crystal  symmetry  method  result
Al1 Ga3 O6  Cm, monoclinic  GGA-PBE  conventional cell volume (20 atoms) 211.6 Å³
CeGa2  P6/mmm  GGA-PBE  volume of the conventional unit cell (3 atoms) 67.41 Å³; volume per atom 22.47 Å³
Al7 B16 Bi8 Cu1 O48  P1, triclinic  r²SCAN  unit cell volume (Z = 1) 1068 Å³
Hf2 Ir1 Pd1 Si2  Pmc21, orthorhombic  r²SCAN  cell volume (12 atoms) 190.0 Å³
Hf1 In1 N3 Zn1  P21, monoclinic  r2SCAN+rVV10  volume of the unit cell 335.8 Å³; number of atoms in the cell 24
In2 S8 Zn5  I-4m2, tetragonal  r²SCAN  cell volume V (30 atoms) 648.6 Å³
Cu8 H1 Sb2 V2  P4/mmm, tetragonal  r²SCAN  volume of the unit cell (13 atoms) 164.1 Å³
BaMgAuAg  R3m  HSE  unit cell volume (hexagonal axes, 12 atoms) 339.6 Å³
2H-InAs  -  GGA-PBE  volume of the unit cell 119.4 Å³; number of formula units Z 2
AgCuZnSiTe4  I-4  HSE03+SOC  conventional cell volume (16 atoms) 458.0 Å³
In3GaTeSeS2  Cm  rVV10  volume of the conventional unit cell 476.4 Å³; number of formula units Z 2
Al2 Co1  P-3m1, trigonal  MACE-MPA-0 (machine-learned potential)  unit cell volume (3 atoms) 40.56 Å³; volume per atom 13.52 Å³
Pb5ZnS5Te  Cm  GGA-PBEsol  cell volume V (Z = 2) 637.1 Å³
Ge1 I1 Sc1 Se2  I-4m2, tetragonal  MACE-MPA-0 (machine-learned potential)  unit cell volume (10 atoms) 313.8 Å³
C2 N4 Na1 Y1  R-3m, rhombohedral  GGA-PBEsol  volume of the unit cell (hexagonal axes) 339.8 Å³; number of formula units Z 3
Co1 K1 O2  P4/nmm, tetragonal  r2SCAN+U+rVV10  unit cell volume 112.5 Å³; number of formula units Z 2
T-YTaO4  I41/a, tetragonal  r²SCAN  unit cell volume (Z = 4) 296.2 Å³
Cs3 F2 H4 K3  C2, monoclinic  r2SCAN+D3(BJ)-ATM+SOC  unit cell volume 608.0 Å³; number of formula units Z 2
La1 Mg1 Si1  Pnma, orthorhombic  r²SCAN  volume of the conventional unit cell (Z = 4) 293.2 Å³
Ag1 Cl6 Sb1  R-3, rhombohedral  r²SCAN  unit cell volume (hexagonal axes) 621.6 Å³; number of atoms in the cell 24; volume per atom 25.90 Å³
MgCdZnS3  R3m  GGA-PBEsol  unit cell volume (hexagonal axes, 18 atoms) 398.1 Å³
Al1 O4 V1  P3121, trigonal  r²SCAN  cell volume V (18 atoms) 279.0 Å³
Ti2TaO3  P4/mmm  r²SCAN  unit cell volume (Z = 1) 69.54 Å³; volume per atom 11.59 Å³
zinc-blende GaSb  F-43m  GGA-PBE  unit cell volume (8 atoms) 239.6 Å³